Calculated properties

- L21 Ru2VGa: HSE06 + spin-orbit coupling undoped conductivity over relaxation time (300 K) 2.4 ×10¹⁸ per Ω m s, undoped conductivity over relaxation time (600 K) 5.0 ×10¹⁸ per Ω m s, undoped conductivity over relaxation time (900 K) 8.8 ×10¹⁸ per Ω m s
- BaSrTi2N4 (space group P4mm): r2SCAN + spin-orbit coupling (remark: The undoped crystal's own electrons and holes change the coefficient by 10 μV/K or more up to 10¹⁸ per cm³ at 900 K, and the second set's often at heavier doping and lower temperature too. Those values hang on the gap, and on giving electrons and holes the same relaxation time. r2SCAN usually makes a gap too narrow. HSE06 gives these bands a gap of 1.83 eV) undoped conductivity over relaxation time (a, 600 K) 0.00066 ×10¹⁸ per Ω m s, undoped conductivity over relaxation time (a, 900 K) 0.037 ×10¹⁸ per Ω m s, undoped conductivity over relaxation time (c, 600 K) 5.1e-06 ×10¹⁸ per Ω m s, undoped conductivity over relaxation time (c, 900 K) 0.00022 ×10¹⁸ per Ω m s
- Ti2TlC MAX phase: HSE06 + spin-orbit coupling undoped conductivity over relaxation time (a, 300 K) 440 ×10¹⁸ per Ω m s, undoped conductivity over relaxation time (a, 600 K) 440 ×10¹⁸ per Ω m s, undoped conductivity over relaxation time (a, 900 K) 440 ×10¹⁸ per Ω m s, undoped conductivity over relaxation time (c, 300 K) 69 ×10¹⁸ per Ω m s, undoped conductivity over relaxation time (c, 600 K) 69 ×10¹⁸ per Ω m s, undoped conductivity over relaxation time (c, 900 K) 70 ×10¹⁸ per Ω m s
- CuZn2GaTe4 (space group I-42m): HSE06 + spin-orbit coupling undoped conductivity over relaxation time (a, 900 K) 0.00051 ×10¹⁸ per Ω m s, undoped conductivity over relaxation time (c, 900 K) 0.00041 ×10¹⁸ per Ω m s
- BaCa2Bi2 (space group P-3m1): HSE06 + spin-orbit coupling undoped conductivity over relaxation time (600 K) 7e-05 ×10¹⁸ per Ω m s, undoped conductivity over relaxation time (900 K) 0.0066 ×10¹⁸ per Ω m s
- Ba3Hf2Se7 (space group I4/mmm): HSE06 + spin-orbit coupling undoped conductivity over relaxation time (a, 600 K) 0.0013 ×10¹⁸ per Ω m s, undoped conductivity over relaxation time (a, 900 K) 0.053 ×10¹⁸ per Ω m s, undoped conductivity over relaxation time (c, 600 K) 0.00016 ×10¹⁸ per Ω m s, undoped conductivity over relaxation time (c, 900 K) 0.0038 ×10¹⁸ per Ω m s
- InSeF (space group C2/m): r2SCAN + spin-orbit coupling undoped conductivity over relaxation time (best conducting, 900 K) 0.0017 ×10¹⁸ per Ω m s, undoped conductivity over relaxation time (second, 900 K) 0.0012 ×10¹⁸ per Ω m s, undoped conductivity over relaxation time (third, 900 K) 0.0010 ×10¹⁸ per Ω m s
- PbSn3Te4 (space group Cmmm): r2SCAN + spin-orbit coupling (remark: The undoped crystal's own electrons and holes change the coefficient by 10 μV/K or more up to 10¹⁸ per cm³ at 300 K, up to 10¹⁹ at 600 K and up to 10²⁰ at 900 K, and the second set's often at heavier doping and lower temperature too. Those values hang on the gap, and on giving electrons and holes the same relaxation time. r2SCAN usually makes a gap too narrow. HSE06 gives these bands a gap of 0.05 eV) undoped conductivity over relaxation time (c, 600 K) 3.3 ×10¹⁸ per Ω m s, undoped conductivity over relaxation time (c, 900 K) 7.6 ×10¹⁸ per Ω m s
- Ag2CuAsSe4 (space group I-4): r2SCAN + spin-orbit coupling (remark: The undoped crystal's own electrons and holes change the coefficient by 10 μV/K or more up to 10¹⁹ per cm³ at 300 K, up to 10²⁰ at 600 K and up to 10²⁰ at 900 K, and the second set's often at heavier doping and lower temperature too. Those values, of which some even have their sign reversed, hang on the gap, and on giving electrons and holes the same relaxation time. r2SCAN can close a real gap. HSE06 gives these bands a gap of 0.41 eV) undoped conductivity over relaxation time (300 K) 0.74 ×10¹⁸ per Ω m s, undoped conductivity over relaxation time (600 K) 2.7 ×10¹⁸ per Ω m s, undoped conductivity over relaxation time (900 K) 6.1 ×10¹⁸ per Ω m s
- Cu2CdGeTe3Se (space group Cm): HSE06 + spin-orbit coupling undoped conductivity over relaxation time (third, 300 K) 2.7e-05 ×10¹⁸ per Ω m s, undoped conductivity over relaxation time (third, 600 K) 0.014 ×10¹⁸ per Ω m s, undoped conductivity over relaxation time (third, 900 K) 0.16 ×10¹⁸ per Ω m s
- LuN (space group Fm-3m): r2SCAN + spin-orbit coupling (remark: The undoped crystal's own electrons and holes change the coefficient by 10 μV/K or more up to 10¹⁹ per cm³ at 300 K, up to 10²⁰ at 600 K and up to 10²⁰ at 900 K, and the second set's often at heavier doping and lower temperature too. Those values, of which some even have their sign reversed, hang on the gap, and on giving electrons and holes the same relaxation time. r2SCAN usually makes a gap too narrow) undoped conductivity over relaxation time (300 K) 0.15 ×10¹⁸ per Ω m s, undoped conductivity over relaxation time (600 K) 1.9 ×10¹⁸ per Ω m s, undoped conductivity over relaxation time (900 K) 5.4 ×10¹⁸ per Ω m s
- BiInS2 (space group C2/c): HSE06 + spin-orbit coupling undoped conductivity over relaxation time (300 K) 260 ×10¹⁸ per Ω m s, undoped conductivity over relaxation time (600 K) 260 ×10¹⁸ per Ω m s, undoped conductivity over relaxation time (900 K) 260 ×10¹⁸ per Ω m s
- BaAuScSe3 (space group P21/m): r2SCAN + spin-orbit coupling (remark: The undoped crystal's own electrons and holes change the coefficient by 10 μV/K or more up to 10¹⁹ per cm³ at 600 K and up to 10²⁰ at 900 K, and the second set's often at heavier doping and lower temperature too. Those values, of which some even have their sign reversed, hang on the gap, and on giving electrons and holes the same relaxation time. r2SCAN usually makes a gap too narrow. HSE06 gives these bands a gap of 0.87 eV) undoped conductivity over relaxation time (third, 300 K) 0.00021 ×10¹⁸ per Ω m s, undoped conductivity over relaxation time (third, 600 K) 0.018 ×10¹⁸ per Ω m s, undoped conductivity over relaxation time (third, 900 K) 0.085 ×10¹⁸ per Ω m s
- orthorhombic CuS (space group Cmcm): HSE06 + spin-orbit coupling undoped conductivity over relaxation time (300 K) 280 ×10¹⁸ per Ω m s, undoped conductivity over relaxation time (600 K) 270 ×10¹⁸ per Ω m s, undoped conductivity over relaxation time (900 K) 270 ×10¹⁸ per Ω m s
- Zr2Ni2GaSb (space group I-42d): HSE06 + spin-orbit coupling undoped conductivity over relaxation time (a, 600 K) 0.017 ×10¹⁸ per Ω m s, undoped conductivity over relaxation time (a, 900 K) 0.31 ×10¹⁸ per Ω m s, undoped conductivity over relaxation time (c, 600 K) 0.013 ×10¹⁸ per Ω m s, undoped conductivity over relaxation time (c, 900 K) 0.25 ×10¹⁸ per Ω m s
- Rb2HgSnTe4 (space group I-42m): r2SCAN + spin-orbit coupling (remark: The undoped crystal's own electrons and holes change the coefficient by 10 μV/K or more up to 10¹⁸ per cm³ at 600 K and up to 10¹⁹ at 900 K, and the second set's often at heavier doping and lower temperature too. Those values, of which some even have their sign reversed, hang on the gap, and on giving electrons and holes the same relaxation time. r2SCAN usually makes a gap too narrow. HSE06 gives these bands a gap of 1.00 eV) undoped conductivity over relaxation time (300 K) 8.2e-06 ×10¹⁸ per Ω m s, undoped conductivity over relaxation time (600 K) 0.0097 ×10¹⁸ per Ω m s, undoped conductivity over relaxation time (900 K) 0.13 ×10¹⁸ per Ω m s